DFT results

PBEsol gives Tl2Hg3Se4 [C2/c] a formation energy of -0.24 eV/atom.

r2SCAN+rVV10 gives monoclinic Rb3Y2ScTe6 [C2/m] a hole mass (along a) of 0.36 m_e, a hole mass (along b) of 0.37 m_e and a hole mass (normal to the ab plane) of 2.8 m_e.

r2SCAN+rVV10 shifted to the HSE06 gap gives Ba2HgTe2F2 [P-4m2] a calculated onset above band gap of 0.06 eV, an onset of direct absorption at 10 per μm of 2.75 eV, a direct absorption at 589 nm of 1.7 per μm and an efficiency of an ideal solar cell 0.5 μm thick by direct absorption of 21.6 %.

HSE06 with spin–orbit coupling predicts that hole carriers in rhombohedral silver bismuth sulfide (AgBiS2) [R-3m] has a highest power factor over relaxation time (300 K) of 43 ×10¹⁰ W/(m K² s), a highest power factor over relaxation time (600 K) of 120 ×10¹⁰ W/(m K² s) and a highest power factor over relaxation time (900 K) of 190 ×10¹⁰ W/(m K² s).

r2SCAN+U gives monoclinic K3CuNi2F9 [C2/m] a volume of 13.0 Å³/atom.

GW (G0W0@r2SCAN) gives monoclinic Be2Zn2TeS3 [Cm] a calculated band gap of 3.40 eV.

r2SCAN gives monoclinic Y6Si2PSe3 [C2/m] (remark: metallic, and in good metals electrons carry most of the heat) a bulk over shear modulus of 1.47, a longitudinal sound speed of 5.47 km/s, a transverse sound speed of 3.27 km/s, a mean sound speed of 3.62 km/s, a Debye temperature of 371 K and a minimum lattice thermal conductivity of 0.79 W/(m K).

r2SCAN+rVV10 predicts that monoclinic NaErCl4 [P2/c] has a volume of 26.2 Å³/atom.

r2SCAN+rVV10 gives tetragonal Ca2CuO2Br2 [I4/mmm] (at 300 K) a cubic forces at classical thermal displacements percent of harmonic of 17, a four phonon percent of heat carrying phonons scattering of 8 and a tunnelling percent of conductivity of 6.

r2SCAN with spin–orbit coupling predicts that monoclinic VAsTe4 [C2/m] has an orbital moments (spins along [103], As) of 0.002 μB, an orbital moments (spins along b, V) of -0.031 μB and an orbital moments (spins along b, As) of 0.000 μB.

r2SCAN with HSE06 band edges gives C on N's site in α-P3N5 [C2/c] (site 8f at 0.14 0.36 0.9) a zero phonon line (electron capture at charge 0) of 3.44 eV, a relaxation energy (electron capture at charge 0) of 0.84 eV, a mean phonon energy (electron capture at charge 0) of 111 meV, a lower bound on the Huang Rhys factor (electron capture at charge 0) of 7.6, a classical barrier to nonradiative capture (electron capture at charge 0) of 2.00 eV and an emission peak if radiative (electron capture at charge 0) of 2.59 eV.

r2SCAN predicts that BaSrCa2Rh [P4/mmm] has a site moments (Sr) of 0.07 μB and a site moments (Rh) of 0.05 μB.

r2SCAN+U+rVV10 predicts that triclinic TlAg2MoBr8 [P-1] has a mean Bader charge (Tl) of 1.12 e, a mean Bader charge (Ag) of 0.53 e, a mean Bader charge (Mo) of 1.55 e and a mean Bader charge (Br) of -0.47 e.

r2SCAN gives tetragonal Nb5AlSn2 (100) [I4/mcm] (outermost layer Nb, subsurface Sn) a tensile surface stress averaged over directions of 1.9 N/m.

r2SCAN predicts that tetragonal Mg2CoRh5B2 [P4/mbm] has a mean Bader basin volume (Mg) of 5.3 Å³, a mean Bader basin volume (Co) of 11.1 Å³, a mean Bader basin volume (Rh) of 17.9 Å³ and a mean Bader basin volume (B) of 7.2 Å³.

r2SCAN predicts that monoclinic ScCoC [C2/m] has a states at the Fermi level per eV per atom of its element (Sc 3d) of 0.39, a states at the Fermi level per eV per atom of its element (Co 3d) of 0.42 and a states at the Fermi level per eV per atom of its element (C 2p) of 0.14.

PBEsol gives monoclinic CsSc13Ti6Se10S22 [P2/m] a density of 3.22 g/cm³ and an energy above competing phases of 43 meV/atom.

r2SCAN predicts that rhombohedral LiRhPd3Zn3 [R-3m] has a volume of 13.5 Å³/atom.

r2SCAN predicts that Sc4TeS2 [Cmcm] has an interband ε2 (0.5 eV) of 64, an interband ε2 (0.75 eV) of 50, an interband ε2 (1 eV) of 29, an interband ε2 (1.25 eV) of 21, an interband ε2 (1.5 eV) of 18 and an interband ε2 (2 eV) of 14.

r2SCAN gives tetragonal CsSn [I4_1/acd] a formation energy of -0.42 eV/atom.

r2SCAN+rVV10 shifted to the HSE06 gap gives orthorhombic C14H20CaO2 [Fdd2] an onset of direct absorption at 1 per μm of 5.07 eV, a calculated onset above band gap of 0.06 eV, an onset of direct absorption at 10 per μm of 5.25 eV, a direct absorption at 589 nm of 0.00 per μm and an efficiency of an ideal solar cell 0.5 μm thick by direct absorption of 0.0 %.

r2SCAN with spin–orbit coupling gives trigonal ordered Hg0.5Cd0.5S [P3m1] (remark: The undoped crystal's own electrons and holes change the coefficient by 10 μV/K or more up to 10¹⁸ per cm³ at 600 K and up to 10¹⁹ at 900 K, and the second set's often at heavier doping and lower temperature too. Those values, of which some even have their sign reversed, hang on the gap, and on giving electrons and holes the same relaxation time. r2SCAN usually makes a gap too narrow. HSE06 gives these bands a gap of 1.17 eV) a undoped Seebeck coefficient (a, 600 K) of -385 μV/K, a undoped Seebeck coefficient (a, 900 K) of -246 μV/K, a undoped Seebeck coefficient (c, 600 K) of -428 μV/K and a undoped Seebeck coefficient (c, 900 K) of -284 μV/K.

r2SCAN+rVV10 predicts that spinel Y2ZnSe4 has a gap slope with pressure of -26.3 meV/GPa, a calculated gap slope with log volume of 1.67 eV, a calculated least direct gap slope with log volume of 1.67 eV and a hydrostatic bulk modulus of 63.5 GPa.

PBEsol predicts that tetragonal LaCr2Ga2 [I4/mmm] has a volume of 18.7 Å³/atom.

r2SCAN predicts that a neutral La vacancy in La2Zn6Ge3 [P-62m] (La-rich) has a formation energy of 3.62 eV.

r2SCAN, against HSE06's band edges gives tin-site lithium (Li(Sn)) in orthorhombic Ba3SnO4 [Pmn2_1] a defect's donor level, below the conduction-band bottom of 2.35 eV, a defect's acceptor level, above the valence-band top of 0.55 eV and a defect's deepest level, from the nearer band edge of 0.55 eV.

HISS predicts that hexagonal SrLiAs [P6_3/mmc] has an elastic constant C13 of 21.39 GPa, an elastic constant C33 of 70.81 GPa, an elastic constant C44 of 37.09 GPa, a Poisson's ratio (Hill average) of 0.169, a longitudinal speed of sound in a polycrystal of 4.850 km/s and a transverse speed of sound in a polycrystal of 3.060 km/s.

r2SCAN+rVV10 gives orthorhombic K2NaLiSe2 [Ibam] a formation energy of -1.35 eV/atom.

r2SCAN predicts that tetragonal SrPd9Al2 [I4_1/amd] has a states at the Fermi level per eV per atom of its element (Sr 4d) of 0.21, a states at the Fermi level per eV per atom of its element (Pd 4d) of 0.32 and a states at the Fermi level per eV per atom of its element (Al 3p) of 0.18.

TM gives the (111) surface of Co [Fm-3m] (6.0 Å film) (remark: doubtful: it includes the strain energy of another functional's geometry) a surface energy of 2.79 J/m2. In experiments on Co (Fm-3m), the mean surface energy is 1.95 J/m² (solid-vapour, near melting point).

r2SCAN predicts that KLaSi [Pmmn] has a density of 2.70 g/cm³, an energy above competing phases of 24 meV/atom, a cohesive energy of 3.66 eV/atom and a states at Fermi level of 0.63 per eV per atom.

r2SCAN predicts that orthorhombic MnFeIr [Cmcm] has a largest atomic moment of 3.59 μB, a magnetisation of 0.00 T, a size of the spin polarisation at Fermi level of 0.00 % and a lead of parallel spins over the best other order of -242 meV per magnetic atom.